crystal & space group & case & theory & result \\
\hline
TiCoRhAl & F$\bar{4}$3m & - & r²SCAN & spectral reflectance R(λ) at 450 nm 51 %; spectral reflectance R(λ) at 550 nm 50 %; spectral reflectance R(λ) at 633 nm 46 %; spectral reflectance R(λ) at 650 nm 46 % \\
P6$_3$/mmc YCuO$_2$ (11$\bar{2}$2)/Pm$\bar{3}$m BaZrO$_3$ (100) & - & - & r²SCAN+rVV10 & work of separation (WoS) 1.94 J/m^2; shortest interatomic distance across the interface 2.05 Å; interface dipole potential 0.0277 eV \\
CaP$_7$ & P2$_1$/c & - & HSE06 & calculated E$_g$^dir 1.89 eV; bandgap calculated with spin–orbit coupling (SOC) 1.62 eV \\
(NH$_4$)$_6$Sb$_4$(SO$_4$)$_3$F$_{12}$ & P3 & - & PBE+D3 & high-frequency dielectric constant 2.63 \\
Na$_3$ReBr$_8$ & C222 & - & r²SCAN+rVV10 & magnetic moment per atom 0.17 μ_B/atom \\
Fe$_6$OF$_{11}$ & Cm & - & r²SCAN+U & elastic stiffness constant C$_{11}$ 175 GPa; elastic stiffness constant C$_{12}$ 66.8 GPa; elastic stiffness constant C$_{13}$ 110 GPa; elastic stiffness constant C$_{22}$ 195 GPa; elastic stiffness constant C$_{23}$ 64.6 GPa; elastic stiffness constant C$_{33}$ 179 GPa \\
(110)-oriented ScMgGa$_2$ surface & P4/mmm & top layer ScMg, then 2 Ga & r²SCAN & work function Φ 3.49 eV \\
(10$\bar{1}$4)-oriented Hf$_5$N$_2$ surface & R$\bar{3}$m & - & r²SCAN & work function Φ 3.72 eV \\
Sr$_3$Th$_3$UN$_8$ & R$\bar{3}$m & - & r²SCAN shifted to the HSE06 gap & refractive index n (λ → ∞) 2.47; high-frequency dielectric constant 6.12; refractive index at a wavelength of 589 nm 2.67; static electronic birefringence 0.241; birefringence Δn at 589 nm 0.329; lowest photon energy with direct absorption coefficient α$_{dir}$ ≥ 1 μm⁻¹ 2.65 eV \\
Y$_2$Ni$_4$GeSi$_3$ & P$\bar{4}$m2 & - & r²SCAN & shear modulus 70.9 GPa; E-modulus 183 GPa; negative ratio of transverse to axial strain 0.29; crystal density 6.33 g/cm^3; bulk modulus under hydrostatic loading 146 GPa; A^U 0.40 \\
PtSe$_2$O$_5$ & C2/c & at 600 K & r²SCAN+rVV10 & single-grain lattice thermal conductivity κ$_l$ (a axis, 100 nm grain) 1.0 W/m-K; b-axis lattice thermal conductivity of a single 100 nm grain 1.5 W/m-K; lattice thermal conductivity along the c axis within a single 100 nm grain 2.3 W/m-K \\
Ag$_3$NpF$_8$ & I4/mmm & - & r²SCAN & saturation magnetization 0.13 T; electron spin polarisation at ε$_F$ 100 % \\
NiBO$_3$ & R$\bar{3}$c & - & r²SCAN+U & volume dependence of the magnetic moment, ∂ln m/∂ln V 1.88; bulk modulus under hydrostatic loading 152 GPa \\
ScPt$_5$B & P4/mmm & - & r²SCAN & real relative permittivity (n² − k²) at 633 nm 13; imaginary part of the relative permittivity at 633 nm 23 \\
NiZnSb$_2$ & P$\bar{3}$m1 & - & r²SCAN & ω$_p$ 4.92 eV; v$_F$,rms 6.93 ×10⁵ m/s; bulk resistivity × electron mean free path 15.1 ×10⁻¹⁶ Ω m²; ħω_p,min 4.49 eV; ω$_p$,max 5.12 eV; resistivity scaling figure of merit ρλ for the best axis 14.6 ×10⁻¹⁶ Ω m² \\
Nb$_3$Ga$_2$ & P4/mbm & - & r²SCAN & phonon-limited resistivity at 300 K along the most conductive direction (r2SCAN) 12.10 micro-ohm cm; ratio of the largest to the smallest principal resistivity calculated with r2SCAN 2.15; phonon-limited resistivity at 77 K from the Ziman formula (r2SCAN) 2.55 micro-ohm cm; r2SCAN relative temperature coefficient of the electron-phonon resistivity, d(ln ρ)/dT, at 300 K 0.371 % per K; Drude scattering time τ at 300 K 18.8 fs; plasma energy ħω_p (r2SCAN) 3.72 eV \\